formula; symmetry; functional; result
Ga3SiCN3; Pm; r2SCAN; "electric field gradient (EFG) V_zz at silicon nuclei -2.82 ×10²¹ V/m²; asymmetry parameter of the electric field gradient at Si 0.46; electric field gradient (EFG) V_zz at carbon nuclei 0.40 ×10²¹ V/m²; asymmetry parameter of the electric field gradient at C 0.74"
potassium lithium uranium sulfide (K3LiU2S6); C2/m; r²SCAN+rVV10; electric field gradient (EFG) V_zz at lithium nuclei 0.03 ×10²¹ V/m²
rubidium cerium neptunium sulfide (Rb2CeNp2S6); C2/m; r²SCAN+rVV10; "electric field gradient (EFG) V_zz at rubidium nuclei -4.98 ×10²¹ V/m²; asymmetry parameter of the electric field gradient at Rb 0.00; absolute value of eQV_zz/h at the rubidium nucleus 16.1 MHz; highest Rb NQR frequency 8.04 MHz"
lead mercury chloride (Pb2HgCl6); Pnnm; r²SCAN+rVV10; "electric field gradient (EFG) V_zz at lead nuclei 5.41 ×10²¹ V/m²; asymmetry parameter of the electric field gradient at Pb 0.48"
zinc iron fluoride (ZnFe4F12); C2/m; r²SCAN+U; "electric field gradient (EFG) V_zz at zinc nuclei 4.78 ×10²¹ V/m²; asymmetry parameter of the electric field gradient at Zn 0.73; absolute value of eQV_zz/h at the zinc nucleus 14.1 MHz; highest Zn NQR frequency 3.90 MHz"
Ag13Ga2; P-1; r2SCAN; "electric field gradient (EFG) V_zz at gallium nuclei -1.42 ×10²¹ V/m²; asymmetry parameter of the electric field gradient at Ga 0.79; absolute value of eQV_zz/h at the gallium nucleus 5.88 MHz; highest Ga NQR frequency 3.23 MHz"
barium cadmium iridium oxide (Ba2CdIrO6); Fm-3m; r2SCAN; "electric field gradient (EFG) V_zz at oxygen nuclei 9.40 ×10²¹ V/m²; asymmetry parameter of the electric field gradient at O 0.00; absolute value of eQV_zz/h at the oxygen nucleus 5.82 MHz; highest O NQR frequency 1.75 MHz"
Zn-Ga-Al compound Zn11Ga17Al; Cm; r2SCAN; "electric field gradient (EFG) V_zz at aluminum nuclei -0.46 ×10²¹ V/m²; asymmetry parameter of the electric field gradient at Al 0.46; absolute value of eQV_zz/h at the aluminum nucleus 1.62 MHz; highest Al NQR frequency 0.468 MHz"
lithium gallium zirconium chloride (LiGaZrCl6); P-31c; r²SCAN+rVV10; "electric field gradient (EFG) V_zz at chlorine nuclei 5.83 ×10²¹ V/m²; asymmetry parameter of the electric field gradient at Cl 0.51; absolute value of eQV_zz/h at the chlorine nucleus 11.5 MHz; highest Cl NQR frequency 6.00 MHz"
Ca-Y-Pd compound Ca2YPd3; Cmmm; r2SCAN; "electric field gradient (EFG) V_zz at yttrium nuclei 0.98 ×10²¹ V/m²; asymmetry parameter of the electric field gradient at Y 0.01"
WMo2Te4S2; P3m1; r²SCAN+rVV10; "electric field gradient (EFG) V_zz at tungsten nuclei -20.5 ×10²¹ V/m²; asymmetry parameter of the electric field gradient at W 0.00"
strontium tin silicide (Sr2SnSi); Amm2; r2SCAN; "electric field gradient (EFG) V_zz at tin nuclei -18.6 ×10²¹ V/m²; asymmetry parameter of the electric field gradient at Sn 0.67; electric field gradient (EFG) V_zz at silicon nuclei -4.02 ×10²¹ V/m²; asymmetry parameter of the electric field gradient at Si 0.70"
calcium nickel antimonide (CaNi2Sb2); P4/nmm; r2SCAN; "electric field gradient (EFG) V_zz at calcium nuclei 0.59 ×10²¹ V/m²; asymmetry parameter of the electric field gradient at Ca 0.00; absolute value of eQV_zz/h at the calcium nucleus 0.581 MHz; highest Ca NQR frequency 0.125 MHz"
Mn-Pt compound MnPt4; I4/m; r2SCAN; "electric field gradient (EFG) V_zz at manganese nuclei 0.49 ×10²¹ V/m²; asymmetry parameter of the electric field gradient at Mn 0.39; absolute value of eQV_zz/h at the manganese nucleus 3.91 MHz; highest Mn NQR frequency 1.14 MHz"
C8H7BrO; Cc; r²SCAN+rVV10; "electric field gradient (EFG) V_zz at oxygen nuclei -17.9 ×10²¹ V/m²; asymmetry parameter of the electric field gradient at O 0.25; absolute value of eQV_zz/h at the oxygen nucleus 11.1 MHz; highest O NQR frequency 3.28 MHz; electric field gradient (EFG) V_zz at bromine nuclei 74.6 ×10²¹ V/m²; asymmetry parameter of the electric field gradient at Br 0.14"
copper aluminum chromium sulfide (CuAlCr4S8); F-43m; r2SCAN; "electric field gradient (EFG) V_zz at copper nuclei 0.048 ×10²¹ V/m²; asymmetry parameter of the electric field gradient at Cu 0.00; absolute value of eQV_zz/h at the copper nucleus 0.256 MHz; highest Cu NQR frequency 0.128 MHz; electric field gradient (EFG) V_zz at aluminum nuclei 0.096 ×10²¹ V/m²; asymmetry parameter of the electric field gradient at Al 0.00"
Mg3Ni7B2; R-3m; r2SCAN; "electric field gradient (EFG) V_zz at boron nuclei -0.79 ×10²¹ V/m²; asymmetry parameter of the electric field gradient at B 0.00; absolute value of eQV_zz/h at the boron nucleus 0.771 MHz; highest B NQR frequency 0.385 MHz"
BaNi3(CO3)4; R32; r²SCAN+U; "electric field gradient (EFG) V_zz at barium nuclei -11.8 ×10²¹ V/m²; asymmetry parameter of the electric field gradient at Ba 0.00; absolute value of eQV_zz/h at the barium nucleus 67.3 MHz; highest Ba NQR frequency 33.7 MHz; electric field gradient (EFG) V_zz at nickel nuclei 1.48 ×10²¹ V/m²; asymmetry parameter of the electric field gradient at Ni 0.07"
Sc6CoCu5; Immm; r2SCAN; "electric field gradient (EFG) V_zz at cobalt nuclei -0.47 ×10²¹ V/m²; asymmetry parameter of the electric field gradient at Co 0.29; absolute value of eQV_zz/h at the cobalt nucleus 4.79 MHz; highest Co NQR frequency 1.02 MHz"
potassium thallium zinc fluoride (K2TlZn2F7); I4/mmm; r2SCAN; "electric field gradient (EFG) V_zz at zinc nuclei -1.05 ×10²¹ V/m²; asymmetry parameter of the electric field gradient at Zn 0.00; absolute value of eQV_zz/h at the zinc nucleus 3.09 MHz; highest Zn NQR frequency 0.926 MHz"
Ti-Ni compound TiNi; I4/mmm; r2SCAN; "electric field gradient (EFG) V_zz at nickel nuclei 1.68 ×10²¹ V/m²; asymmetry parameter of the electric field gradient at Ni 0.37; absolute value of eQV_zz/h at the nickel nucleus 6.58 MHz; highest Ni NQR frequency 3.37 MHz"
Cs2InGaBr6; Fm-3m; r²SCAN+rVV10; "electric field gradient (EFG) V_zz at cesium nuclei 0.00 ×10²¹ V/m²; electric field gradient (EFG) V_zz at indium nuclei 0.00 ×10²¹ V/m²; electric field gradient (EFG) V_zz at gallium nuclei 0.00 ×10²¹ V/m²; electric field gradient (EFG) V_zz at bromine nuclei 28.7 ×10²¹ V/m²; asymmetry parameter of the electric field gradient at Br 0.00; absolute value of eQV_zz/h at the bromine nucleus 214 MHz"
barium neptunium sulfide (BaNpS3); Pnma; r²SCAN+rVV10; "electric field gradient (EFG) V_zz at barium nuclei -4.52 ×10²¹ V/m²; asymmetry parameter of the electric field gradient at Ba 0.22; absolute value of eQV_zz/h at the barium nucleus 25.8 MHz; highest Ba NQR frequency 13.0 MHz"
francium manganese telluride (Fr2MnTe2); Ibam; r²SCAN+rVV10; "electric field gradient (EFG) V_zz at francium nuclei -7.52 ×10²¹ V/m²; asymmetry parameter of the electric field gradient at Fr 0.40; electric field gradient (EFG) V_zz at manganese nuclei -1.21 ×10²¹ V/m²; asymmetry parameter of the electric field gradient at Mn 0.65; absolute value of eQV_zz/h at the manganese nucleus 9.65 MHz; highest Mn NQR frequency 2.71 MHz"
Ti-Mn-Pt compound Ti2MnPt; P4/mmm; r2SCAN; "electric field gradient (EFG) V_zz at titanium nuclei 0.76 ×10²¹ V/m²; asymmetry parameter of the electric field gradient at Ti 0.00; absolute value of eQV_zz/h at the titanium nucleus 4.56 MHz; highest Ti NQR frequency 0.977 MHz; electric field gradient (EFG) V_zz at manganese nuclei 1.50 ×10²¹ V/m²; asymmetry parameter of the electric field gradient at Mn 0.00"
HfZrTiNi3PdAs4; Pm; r2SCAN; "electric field gradient (EFG) V_zz at hafnium nuclei 13.4 ×10²¹ V/m²; asymmetry parameter of the electric field gradient at Hf 0.93; absolute value of eQV_zz/h at the hafnium nucleus 1092 MHz; highest Hf NQR frequency 212 MHz; electric field gradient (EFG) V_zz at zirconium nuclei -3.40 ×10²¹ V/m²; asymmetry parameter of the electric field gradient at Zr 0.28"
La-Pd-Pt-Ga compound La2Pd3PtGa4; P-4m2; r2SCAN; "electric field gradient (EFG) V_zz at lanthanum nuclei -2.62 ×10²¹ V/m²; asymmetry parameter of the electric field gradient at La 0.84; absolute value of eQV_zz/h at the lanthanum nucleus 13.0 MHz; highest La NQR frequency 2.58 MHz"
Mg-Zr-Pd-Al compound MgZrPd2Al2; P-3m1; r2SCAN; "electric field gradient (EFG) V_zz at magnesium nuclei -1.43 ×10²¹ V/m²; asymmetry parameter of the electric field gradient at Mg 0.00; absolute value of eQV_zz/h at the magnesium nucleus 6.88 MHz; highest Mg NQR frequency 2.06 MHz; electric field gradient (EFG) V_zz at zirconium nuclei -5.25 ×10²¹ V/m²; asymmetry parameter of the electric field gradient at Zr 0.00"
potassium copper uranium sulfide (KCuUS3); Cmcm; r2SCAN; "electric field gradient (EFG) V_zz at potassium nuclei -0.56 ×10²¹ V/m²; asymmetry parameter of the electric field gradient at K 0.12; absolute value of eQV_zz/h at the potassium nucleus 0.822 MHz; highest K NQR frequency 0.412 MHz; electric field gradient (EFG) V_zz at copper nuclei 0.72 ×10²¹ V/m²; asymmetry parameter of the electric field gradient at Cu 0.31"
hafnium titanium arsenide (HfTiAs2); P-3m1; r2SCAN; "electric field gradient (EFG) V_zz at hafnium nuclei -22.9 ×10²¹ V/m²; asymmetry parameter of the electric field gradient at Hf 0.00; absolute value of eQV_zz/h at the hafnium nucleus 1870 MHz; highest Hf NQR frequency 401 MHz; electric field gradient (EFG) V_zz at titanium nuclei -5.64 ×10²¹ V/m²; asymmetry parameter of the electric field gradient at Ti 0.00"
calcium bismuth antimonide (Ca8BiSb5); I-4; r²SCAN+rVV10; "electric field gradient (EFG) V_zz at bismuth nuclei 13.8 ×10²¹ V/m²; asymmetry parameter of the electric field gradient at Bi 0.00; absolute value of eQV_zz/h at the bismuth nucleus 141 MHz; highest Bi NQR frequency 23.5 MHz"
BaAu2Te2S6; P-1; r²SCAN+rVV10; "electric field gradient (EFG) V_zz at barium nuclei 7.94 ×10²¹ V/m²; asymmetry parameter of the electric field gradient at Ba 0.97; absolute value of eQV_zz/h at the barium nucleus 45.3 MHz; highest Ba NQR frequency 26.0 MHz; electric field gradient (EFG) V_zz at tellurium nuclei -30.8 ×10²¹ V/m²; asymmetry parameter of the electric field gradient at Te 0.06"